Simulation summary

Q: What does PBE0 give for Cl on O's site next to Ga on Zn's site in wurtzite ZnO in P63mc?
A: The complex binding energy ((Cl_O-Ga_Zn)⁺² from Cl_O⁺¹ + Ga_Zn⁺¹, positive means attraction) is -0.89 eV.

Q: What does DFT-r2SCAN give for ordered SrIn₀.₅Ga₁.₅ in Cm, #8?
A: The distance between nearest gallium atoms is 2.66 Å, the nearest-neighbour In–Ga distance is 2.84 Å, the nearest-neighbour Sr–Ga distance is 3.22 Å and the nearest-neighbour Sr–In distance is 3.26 Å.

Task: estimate the r2SCAN+rVV10 result for C₆H₄F₂ in P2₁/c, #14.
Answer: conduction-band effective mass at 6° from the a axis 1.8 mₑ, electron effective mass along the b axis 2.6 mₑ and electron effective mass in a direction tilted 6 degrees from the perpendicular to the ab plane 13 mₑ

Q: What does DFT-HSE06 give for the Ca self-interstitial in orthorhombic antiperovskite AsCa₃N (remark: further charges may be stable)?
A: The (+2/+1) double donor level above the valence band is 1.67 eV, the (+2/+1) double donor level below the conduction band is 0.04 eV, the (+1/0) donor level above the valence band is 1.70 eV and the (+1/0) donor level below the conduction band is 0.00 eV.

Q: What does r2SCAN+U give for RbBa2Ni2F9 in R3m?
A: The electron effective mass in the ab plane is 7.5 mₑ.

Task: estimate the DFT-r2SCAN result for GaLaPdPt in P3̄m1, #164.
Answer: Pd quadrupolar coupling constant CQ (absolute value) 137 MHz and highest zero-field quadrupole resonance frequency of the Pd nuclei 41.1 MHz

Task: estimate the r2SCAN+U result for Cl₅TlU in C2/c, #15.
Answer: Cl 3p orbital occupancy per atom 5.3 and chlorine 3p band centre (filled states only, valence band top at zero) -2.26 eV

Task: estimate the DFT-r2SCAN result for Cu2Ga2SeS3 in C2 (at 300 K).
Answer: lattice contribution to the thermal conductivity along a within one grain of size 100 nm 3.7 W/(m·K), single-grain lattice thermal conductivity κl (b axis, 100 nm grain) 3.3 W/(m·K) and lattice thermal conductivity along the c axis within a single 100 nm grain 3.6 W/(m·K)

Q: What does DFT-HSE06 give for Ba₃CdO₈Si₂ in P3̄m1, #164?
A: The calculated energy gap is 5.56 eV.

Task: estimate the DFT-r2SCAN result for F₁₂HgRb₆ in R3̄, #148.
Answer: formation energy -2.14 eV atom⁻¹

Task: estimate the r2SCAN+rVV10 result for Ba₃O₉Sc₄ in R3̄m, #166.
Answer: calculated largest eigenvalue gap in the neighborhood of the Fermi level 3.956 eV and calculated gap between the highest occupied and lowest unoccupied levels 3.956 eV

Q: What does PBE0 give for Zr on Hf's site next to interstitial F in monoclinic HfO2 in P21/c (remark: the host may rearrange around Zr_Hf–F_i(0); Zr_Hf–F_i can rearrange into a lower defect)?
A: The (0/-1) acceptor level above the valence band is 1.65 eV.

Task: estimate the r2SCAN+rVV10 result for zinc-blende AlSb(100) on top of cubic GaSb(100), lattice match 2.
Answer: min. cross-interface atomic distance 2.65 Å

Task: estimate the r2SCAN+U result for NiO₄V in Cm, #8.
Answer: mean Bader basin volume V_Bader of Ni 7.5 Å³, mean Bader basin volume V_Bader of V 6.3 Å³ and mean Bader basin volume V_Bader of O 11.4 Å³

Q: What does SevenNet-0 (machine-learned potential) give for LaPRu in P6₃/mmc, #194?
A: The stiffness matrix element C11 is 137.2 GPa, the stiffness matrix element C12 is 167.8 GPa, the stiffness matrix element C13 is 87.73 GPa, the stiffness matrix element C33 is 126.2 GPa and the stiffness matrix element C44 is 11.02 GPa.

Task: estimate the DFT-r2SCAN result for Mg2CoH4 in Cmcm.
Answer: electron effective mass along the c axis 0.42 mₑ, electron effective mass along the b axis 1.3 mₑ and electron effective mass along [100] 1.7 mₑ

Q: What does DFT-r2SCAN give for Y2PtGa3 in Cm?
A: The Y 4d projected DOS at the Fermi level (states/eV per Y atom) is 0.55, the Pt 5d projected DOS at the Fermi level (states/eV per Pt atom) is 0.18, the Ga 4s projected DOS at the Fermi level (states/eV per Ga atom) is 0.028 and the Ga 4p projected DOS at the Fermi level (states/eV per Ga atom) is 0.27.

Q: What does r2SCAN+rVV10 give for CsLuP₂Se₇ in C2, #5?
A: The average electron effective mass is 0.51 mₑ.

Task: estimate the DFT-PBEsol result for ordered Cd₀.₈Zn₀.₂S in I4̄m2, #119 (-2.4% biaxial strain in the (001) plane, other dimensions held).
Answer: median optical transition energy E_med 5.830 eV, E_strain 13.25 meV atom⁻¹ and avg. in-plane stress (+ = tension) -3.607 GPa

Task: estimate the DFT-r2SCAN result for Ta4SiC2 in Cmcm.
Answer: Fermi-level density of states g(EF) in the presence of SOC 0.30 per eV per atom and cohesive energy including spin-orbit coupling 7.77 eV atom⁻¹

Q: What does DFT-r2SCAN give for Bi₂Mg₄O₉ in P3̄c1, #165 (remark: no self-trapped carrier was found)?
A: The energy gain on self-trapping of an excess electron is 0.00 eV.

Task: estimate the r2SCAN+rVV10 shifted to the HSE06 gap result for Br₄KSTa in C2, #5.
Answer: absorption threshold for vertical transitions at α = 1 μm⁻¹ 3.13 eV, calculated absorption onset relative to the band gap 0.26 eV, absorption threshold for vertical transitions at α = 10 μm⁻¹ 3.63 eV, direct absorption coefficient at 589 nm 0.00 per μm and ideal solar conversion efficiency of a 0.5 micron thick PV cell without phonon-assisted absorption 3.1 %

Q: What does DFT-PBEsol give for Pb2Sn2S3Se in R-3m (-4.5% uniaxial strain along [0001])?
A: The lowest zone-center optical phonon frequency (negative if imaginary) is 35.72 cm-1.

Task: estimate the DFT-r2SCAN result for CuY₈ in P6̄2m, #189 (remark: metallic, and in good metals electrons carry most of the heat).
Answer: B/G 1.54, speed of sound (longitudinal) 4.18 km/s, transverse elastic wave velocity vt 2.47 km/s, average sound velocity 2.73 km/s, Debye temperature (ΘD) 260 K and minimum lattice thermal conductivity κ_min 0.52 W/(m·K)